Simulation summary

Compound & Space group & Case & Method & Result \\
\hline
Hf2Ta2AlC3 & P63/mmc & - & r2SCAN meta-GGA & spectral reflectance R(λ) at 450 nm 49 %; spectral reflectance R(λ) at 550 nm 48 %; spectral reflectance R(λ) at 633 nm 56 %; spectral reflectance R(λ) at 650 nm 57 % \\
samarium oxide fluoride (SmOF) & R$\bar{3}$m, No. 166 & samarium interstitial, in the growth that favours it most & r²SCAN with HSE06 band edges & charge-state +3 formation energy (E$_F$ at the VB maximum) -8.02 eV; charge-state +2 formation energy (E$_F$ at the VB maximum) -4.29 eV; charge-state 0 formation energy (E$_F$ at the VB maximum) 4.78 eV; charge-state -1 formation energy (E$_F$ at the VB maximum) 10.13 eV \\